DFT results

Ruddlesden-Popper Sr2MnO4 (001) surface, O termination above Sr, from the bulk band edges by r²SCAN+U -> conduction band minimum below the vacuum level 2.7 eV
Cr2NiIr8 in C2/m by r2SCAN -> theoretical energy gap 0.0 eV
Zr2ON2 in C2/m by r2SCAN -> number of electrons in occupied 4d states per Zr atom 1.9, barycentre of the filled part of the Zr 4d band referenced to the valence band edge E_v -3.02 eV, number of electrons in occupied 2p states per O atom 4.9, barycentre of the filled part of the O 2p band referenced to the valence band edge E_v -3.48 eV, number of electrons in occupied 2p states per N atom 4.2, barycentre of the filled part of the N 2p band referenced to the valence band edge E_v -2.00 eV
YBiNi2O6 in R3 by r²SCAN+U and HSE06 -> vibrational frequency with the highest IR intensity 428 1/cm, integrated intensity of the strongest infrared absorption band 1479 km/mol, combined IR intensity of all vibrational modes 6329 km/mol, max. polar LO freq. 615 1/cm
YScMg6 in P-6m2 by r2SCAN (remark: metallic, and in good metals electrons carry most of the heat) -> K/μ 2.07, longitudinal speed of sound 5.45 km s⁻¹, shear-wave speed c_s 2.96 km s⁻¹, average sound velocity 3.30 km s⁻¹, Debye temperature (Θ_D) 341 K, minimum lattice thermal conductivity 0.76 W/m·K
Li2ZnGeO4 in Pc by r2SCAN -> square root of the a-axis mean-square displacement of Li at 298 K 0.107 Å, Li rms displacement from equilibrium along b, ⟨u_b²⟩^(1/2), at 298 K 0.104 Å, 298 K rms displacement ⟨u_c²⟩^(1/2) of lithium atoms 0.104 Å, square root of the a-axis mean-square displacement of Zn at 298 K 0.088 Å, Zn rms displacement from equilibrium along b, ⟨u_b²⟩^(1/2), at 298 K 0.081 Å, 298 K rms displacement ⟨u_c²⟩^(1/2) of zinc atoms 0.088 Å
Sc2CrCo3 in P6_3/mmc by r²SCAN+SOC -> orbital moment μ_L of Sc for spins parallel to the c axis -0.004 μB, orbital moment μ_L of Co for spins parallel to the c axis 0.068 μB, local orbital moment on Co for spin quantisation along the a axis 0.061 μB
GdAg3P2S8 in C2/c by r2SCAN -> distance to the convex hull 0.0 meV/atom, energy of cohesion 3.75 eV atom⁻¹, crystallographic density D_x 4.23 g/cm3
Fr2LaInI6 in Fm-3m by r2SCAN -> orientationally averaged effective hole mass (harmonic average) 0.430 mₑ
monoclinic ZrO2 in P2_1/c by r2SCAN -> crystallographic density D_x 5.78 g/cm3, energy of cohesion 7.53 eV atom⁻¹; vs experiment: density 5.89 g/cm³ (baddeleyite, specific gravity), cohesive energy 7.63 eV per atom (monoclinic, atomization enthalpy at 298 K, thermochemical cycle)
Ga5As3S3 in Pmm2, at 300 K by r2SCAN -> κ_lat 14 W/m·K, phonon thermal conductivity of the isotopically pure crystal 14 W/m·K, lattice thermal conductivity including grain-boundary scattering (100 nm grains) 6.1 W/m·K, thermal diffusivity of the lattice 8.2 mm²/s, isochoric heat capacity per unit volume 1.66 MJ/(m³ K), anharmonic phonon linewidth as a percentage of phonon frequency (weighted by heat capacity) 0.84
LaY3Co8P8 in P4/mmm by r2SCAN -> shear modulus 95.9 GPa, elastic modulus (E) 235 GPa, transverse contraction ratio 0.23, crystallographic density D_x 6.54 g/cm3, incompressibility K 141 GPa, Ranganathan–Ostoja-Starzewski anisotropy index 0.38
SrMnTeO6 in P312 by r²SCAN+U -> mean atomic volume 13 Å^3/atom
ordered BeGeAs0.5P1.5 in C2, Be_Ge defect, in the growth that favours it most by r²SCAN with HSE06 band edges (remark: further charges may be stable) -> charge-state 0 formation energy (E_F at the VB maximum) 1.98 eV, charge-state -1 formation energy (E_F at the VB maximum) 2.02 eV, charge-state -2 formation energy (E_F at the VB maximum) 2.16 eV
hexagonal perovskite Ba5Ta4O15, +3% biaxial strain in the (0001) plane by r2SCAN -> lowest optical phonon frequency at Γ (imaginary shown as negative) 45.40 1/cm, mean clamped-ion dielectric constant 4.353, mean long-wavelength refractive index 2.086, birefringence n_∥ − n_⊥ relative to the optic axis -0.138
Ga2Si2O7 in P2_1/c, conduction-band electrons by HSE06+SOC -> thermopower S with 1e+18 carriers/cm³ at 600 K -466 μV/K, thermopower S with 1e+19 carriers/cm³ at 600 K -272 μV/K, thermopower S with 1e+20 carriers/cm³ at 600 K -105 μV/K